We ran r2SCAN+rVV10 shifted to the HSE06 gap on ZrS2I2 in No. 2 and found that its n(589 nm) at 31° from c is 2.61, its refractive index at 589 nm in a direction 55° from the b axis is 2.77 and its n(589 nm) at 28° from the a axis is 2.82. We ran r2SCAN shifted to the HSE06 gap on Cs2AsOF5 in No. 107 and found that its ordinary index no at 589 nm (E ⊥ c) is 1.48 and its refractive index along the c axis at 589 nm is 1.50. We ran r2SCAN+U shifted to the HSE06 gap on BaMn(AsO4)2 in No. 12 and found that its n(589 nm) at 25° from the a axis is 1.96, its n (E ∥ b, λ = 589 nm) is 1.98 and its n(589 nm) at 20° from c is 2.01. When Ca4Ti3O10 in Pbca is calculated with r2SCAN shifted to the HSE06 gap, the refractive index na at 589 nm is 2.21, the n (E ∥ b, λ = 589 nm) is 2.21 and the refractive index along the c axis at 589 nm is 2.23. We ran r2SCAN shifted to the HSE06 gap on Ac3Ga2RhO9 in No. 164 and found that its ordinary index no at 589 nm (E ⊥ c) is 2.18 and its refractive index along the c axis at 589 nm is 2.20. We ran r2SCAN+rVV10 shifted to the HSE06 gap on AlAsBr6 in No. 12 and found that its n (E ∥ b, λ = 589 nm) is 2.02, its n(589 nm) at 25° from the a axis is 2.10 and its n(589 nm) at 49° from c is 2.19. We ran r2SCAN shifted to the HSE06 gap on K2RhF8 in No. 12 and found that its n (E ∥ b, λ = 589 nm) is 1.58, its n(589 nm) at 12° from the a axis is 1.65 and its n(589 nm) at 37° from c is 1.73. When Sr3GeS4 in No. 25 is calculated with r2SCAN+rVV10 shifted to the HSE06 gap, the refractive index na at 589 nm is 2.93, the n (E ∥ b, λ = 589 nm) is 2.60 and the refractive index along the c axis at 589 nm is 2.34. When C8H12F6N4O6S2Zn in No. 2 is calculated with r2SCAN+rVV10 shifted to the HSE06 gap, the refractive index at 589 nm in a direction 40° from the b axis is 1.50, the n(589 nm) at 24° from the a axis is 1.58 and the refractive index at 589 nm in a direction 50° from the b axis is 1.61. When CaNbWO6 in No. 7 is calculated with r2SCAN+U shifted to the HSE06 gap, the n(589 nm) at 54° from the a axis is 2.09, the n (E ∥ b, λ = 589 nm) is 2.19 and the n(589 nm) at 28° from c is 2.46. When NiGaCrO4 in P4122 is calculated with r2SCAN+U shifted to the HSE06 gap, the ordinary index no at 589 nm (E ⊥ c) is 2.08 and the refractive index along the c axis at 589 nm is 2.07. When CrO(PO4) in No. 9 is calculated with r2SCAN+U shifted to the HSE06 gap, the n(589 nm) at 25° from the a axis is 1.89, the n(589 nm) at 35° from c is 1.95 and the n (E ∥ b, λ = 589 nm) is 1.97. When NaVTeO5 in No. 14 is calculated with r2SCAN shifted to the HSE06 gap, the refractive index along the c axis at 589 nm is 2.06, the n (E ∥ b, λ = 589 nm) is 2.06 and the refractive index at 589 nm normal to the bc plane is 2.14. We ran r2SCAN+U shifted to the HSE06 gap on MnSc2UO8 in No. 65 and found that its refractive index na at 589 nm is 2.42, its n (E ∥ b, λ = 589 nm) is 2.19 and its refractive index along the c axis at 589 nm is 2.51. When CsNCl in No. 14 is calculated with r2SCAN+rVV10 shifted to the HSE06 gap, the n(589 nm) at 31° from the a axis is 1.47, the n (E ∥ b, λ = 589 nm) is 1.49 and the n(589 nm) at 19° from c is 1.52. When InGeO3 in No. 162 is calculated with r2SCAN shifted to the HSE06 gap, the ordinary index no at 589 nm (E ⊥ c) is 1.92 and the refractive index along the c axis at 589 nm is 2.03.